Calculated properties

Crystal  Space group  Case  Functional  Remark  Result
W2SeS3  Pnma  interstitial H  the study of a defect in HSE06 (with r2SCAN+rVV10's lattice and size correction)  -  HSE06 donor ionization energy 0.39 eV; EA − E_VBM of the defect (HSE06) 1.30 eV; depth of the deepest CTL from the closest band edge (HSE06 hybrid functional) 0.39 eV; HSE06 formation energy of H_i⁺ at the VBM (H2 gas reference) 1.43 eV
ZrO2  Pca21, no. 29  fluorine at the oxygen position  the study of a defect in HSE06 (with r2SCAN's lattice and size correction)  -  HSE06 donor ionization energy 0.36 eV; EA − E_VBM of the defect (HSE06) 5.17 eV; depth of the deepest CTL from the closest band edge (HSE06 hybrid functional) 0.36 eV
Be4CdPo4Te  I-4, no. 82  hydrogen interstitial  the study of a defect in HSE06 (with r2SCAN's lattice and size correction)  -  HSE06 donor ionization energy 1.73 eV; EA − E_VBM of the defect (HSE06) 0.45 eV; depth of the deepest CTL from the closest band edge (HSE06 hybrid functional) 0.45 eV; HSE06 formation energy of H_i⁺ at the VBM (H2 gas reference) 1.45 eV
YSbSi2As8Te6  P3  interstitial H  the study of a defect in HSE06 (with r2SCAN+rVV10's lattice and size correction)  -  HSE06 donor ionization energy 0.82 eV; EA − E_VBM of the defect (HSE06) 0.65 eV; depth of the deepest CTL from the closest band edge (HSE06 hybrid functional) 0.65 eV; HSE06 formation energy of H_i⁺ at the VBM (H2 gas reference) 0.89 eV
Zn3TeSe2  Cc  interstitial C  the study of a defect in HSE06 (with r2SCAN+rVV10's lattice and size correction)  -  HSE06 donor ionization energy 1.61 eV; EA − E_VBM of the defect (HSE06) 1.66 eV; depth of the deepest CTL from the closest band edge (HSE06 hybrid functional) 0.66 eV
ZnInGeAs3  Cm, no. 8  interstitial zinc  a hydrogen-like model (on r2SCAN+rVV10's band mass)  a hydrogen-like estimate  HSE06 donor ionization energy 0.00 eV; depth of the deepest CTL from the closest band edge (HSE06 hybrid functional) 0.02 eV
Ga4SbAs3  P-43m, no. 215  selenium at the arsenic position  a hydrogen-like model (on r2SCAN+rVV10's band mass)  a hydrogen-like estimate  HSE06 donor ionization energy 0.01 eV; depth of the deepest CTL from the closest band edge (HSE06 hybrid functional) 0.01 eV
ScGaS3  Pnma, no. 62  tin at the gallium position  the study of a defect in HSE06 (with r2SCAN's lattice and size correction)  -  HSE06 donor ionization energy 0.97 eV; EA − E_VBM of the defect (HSE06) 2.07 eV; depth of the deepest CTL from the closest band edge (HSE06 hybrid functional) 0.97 eV